{"compound": "rhombohedral Hf5Al2C3", "space_group": "R-3m, rhombohedral", "method": "DFT (r2SCAN)", "vibrational free energy (50 K) [meV/atom]": 54, "vibrational free energy (100 K) [meV/atom]": 52, "vibrational free energy (200 K) [meV/atom]": 39, "vibrational free energy (298 K) [meV/atom]": 17, "vibrational free energy (600 K) [meV/atom]": -88, "vibrational free energy (1000 K) [meV/atom]": -283}